Within vdW-DF-cx, 3R-TaSe2 (R3m) (at 6 GPa) is found to have a lowest zone-centre optic mode frequency (negative when imaginary) of 142.5 1/cm.

Within PET-MAD-S 1.6 (machine-learned potential), Mg2Au3Cu (Cmmm) is found to have a lowest zone-centre optic mode frequency (negative when imaginary) of 11.78 1/cm.